Calculations on Mg3MoO6 (R3) with r2SCAN yield a relative volume change on filling with lithium of 3.9 %, an average Li insertion potential vs. Li metal of 1.46 V, an average binding energy of interstitial Li of 1.46 eV, a moles of Li atoms taken up per mole of host formula units of 1 and a ΔE vs. competing phases (Li-filled host) of 126 meV per atom.